We ran r2SCAN+rVV10 with HSE06 band edges on Sm at the Ag position in kesterite Ag₂SnTe₄Zn (2c site (0, 0.5, 0.25), most favorable growth conditions for this defect) (remark: further charges may be stable) and found that its formation energy with Fermi level at valence band top (charge +2) is 1.78 eV, its formation energy with Fermi level at valence band top (charge +1) is 2.55 eV and its formation energy with Fermi level at valence band top (charge 0) is 2.91 eV.
When a N atom occupying an O lattice site (NO) in orthorhombic Ba4RhSbO8 (No. 65) (site 8o at 0.25 0 0.26, in the growth that favours it most) is calculated with r2SCAN with HSE06 band edges, the formation energy with Fermi level at valence band top (charge +1) is 1.95 eV, the formation energy with Fermi level at valence band top (charge 0) is 2.93 eV and the formation energy with Fermi level at valence band top (charge -1) is 4.53 eV.
We ran r2SCAN with HSE06 band edges on In on the Ga site (InGa) in rhombohedral Zn3InGaO6 (No. 160) (in the growth that favours it most) and found that its formation energy with Fermi level at valence band top (charge 0) is 0.56 eV.
When a Ti vacancy (VTi) in cubic TiFeRuSi (No. 216) (in the growth that favours it most) is calculated with r2SCAN with HSE06 band edges, the formation energy with Fermi level at valence band top (charge -4) is 4.84 eV.
When a Ga vacancy (VGa) in trigonal Cu2GaAlO4 (No. 164) (in the growth that favours it most) is calculated with r2SCAN with HSE06 band edges (remark: further charges may be stable), the formation energy with Fermi level at valence band top (charge -2) is 5.88 eV and the formation energy with Fermi level at valence band top (charge -3) is 7.08 eV.
We ran r2SCAN with HSE06 band edges on an Ag vacancy (VAg) in tetragonal AgCu2SbS4 (No. 121) (in the growth that favours it most) (remark: further charges may be stable) and found that its formation energy with Fermi level at valence band top (charge -1) is 0.76 eV.
We ran r2SCAN with HSE06 band edges on a S atom occupying an O lattice site (SO) in β-zinc oxalate (site 4e at 0.2 0.2 0.82, in the growth that favours it most) (remark: further charges may be stable) and found that its formation energy with Fermi level at valence band top (charge 0) is 1.30 eV.
We ran r2SCAN with HSE06 band edges on a S vacancy (VS) in tetragonal CuIn2PS2 (No. 119) (in the growth that favours it most) (remark: further charges may be stable) and found that its formation energy with Fermi level at valence band top (charge -1) is 2.40 eV and its formation energy with Fermi level at valence band top (charge -2) is 3.77 eV.
We ran r2SCAN with HSE06 band edges on an interstitial H atom (H_i) in triclinic La2W2O9 (No. 2) (in the growth that favours it most) and found that its formation energy with Fermi level at valence band top (charge +1) is -2.55 eV, its formation energy with Fermi level at valence band top (charge 0) is 1.10 eV and its formation energy with Fermi level at valence band top (charge -1) is 5.20 eV.
We ran r2SCAN+rVV10 with HSE06 band edges on interstitial O in beta-PbO (Pbcm) (in the growth that favours it most) and found that its formation energy with Fermi level at valence band top (charge +2) is 0.00 eV, its formation energy with Fermi level at valence band top (charge +1) is 0.82 eV, its formation energy with Fermi level at valence band top (charge 0) is 1.29 eV and its formation energy with Fermi level at valence band top (charge -2) is 4.83 eV.
We ran r2SCAN with HSE06 band edges on a S atom occupying a F lattice site (SF) in orthorhombic Mg2(BO3)F (No. 62) (in the growth that favours it most) (remark: further charges may be stable) and found that its formation energy with Fermi level at valence band top (charge +1) is 1.57 eV, its formation energy with Fermi level at valence band top (charge 0) is 3.46 eV and its formation energy with Fermi level at valence band top (charge -1) is 5.93 eV.
We ran r2SCAN with HSE06 band edges on In on Zn's site in AgZn2InS4 (I-42m) (in the growth that favours it most) and found that its formation energy with Fermi level at valence band top (charge +1) is -1.12 eV, its formation energy with Fermi level at valence band top (charge 0) is 1.03 eV and its formation energy with Fermi level at valence band top (charge -1) is 3.50 eV.